Simulation summary

formula & space group & system & method & result \\
\hline
SrTl2 & P63/mmc & (0001) surface & r2SCAN+rVV10 & surface energy σ 0.76 J/m^2 \\
Sn$_{2}$BaP$_{2}$ & P4$_{2}$mc, #105 & - & r2SCAN meta-GGA & ΔH$_{f}$ -0.55 eV atom⁻¹ \\
ZnWN2 & P63mc & - & HSE06 hybrid DFT & calculated band gap E$_{g}$ 0.32 eV \\
PtPd$_{5}$Ca$_{8}$ & I-4, #82 & - & r2SCAN meta-GGA & calcium 3d density of states at the Fermi energy per eV per calcium atom 0.25; palladium 4d density of states at the Fermi energy per eV per palladium atom 0.051; platinum 5d density of states at the Fermi energy per eV per platinum atom 0.070 \\
IrSbS & Pca21 & at 300 K & r2SCAN meta-GGA & frequency ω at which the normalized cumulative κ$_{L}$ of 100 nm grains reaches 50% 84 1/cm; frequency ω at which the normalized cumulative κ$_{L}$ of 100 nm grains reaches 90% 132 1/cm \\
Li$_{2}$O$_{2}$ & R3m, #160 & - & r2SCAN shifted to the HSE06 gap & refractive index at 589 nm (E ⊥ c) 1.54; refractive index at 589 nm for light polarized along c 1.92 \\
ordered Sn$_{0.5}$Ge$_{0.5}$O$_{2}$ & I-4m2, #119 & (001)-plane biaxial strain: -1% & r2SCAN meta-GGA & atomic volume 11.9 Å^3/atom \\
calcite-type AlBO$_{3}$ & R-3c, #167 & (01-18) slab, O termination above AlBO & r2SCAN meta-GGA & O surface-atom displacement along the outward normal, referenced to the slab center 0.07 Å \\